Benchmark for Nb5Si3 (I4/mcm)

Heat capacity at 300 K. Measurements give 181.4 J/(mol K) (heat capacity, 298.15 K). Calculations give 178.4 J/(K mol Nb5Si3) with r²SCAN.

Band gap. In the lab it is 0 eV (metallic, no gap). Calculations give 0.00 eV with PBEsol+DMFT, 0.00 eV with LDA, 0.00 eV with r²SCAN, 0.00 eV with vdW-DF2, 0.00 eV with PBEsol, 0.00 eV with HSE06, 0.00 eV with LDA (VWN), 0.00 eV with PBE, 0.00 eV with r²SCAN+SOC, 0.00 eV with r²SCAN+D3(BJ)-ATM, 0.00 eV with rev-vdW-DF2, 0.00 eV with optB88-vdW, 0.00 eV with SOGGA and 0.00 eV with SCAN.

Young's modulus. Measurements give 330 GPa. Calculations give 331 GPa with r²SCAN, 338 GPa with r²SCAN+rVV10 and 329 GPa with PBEsol.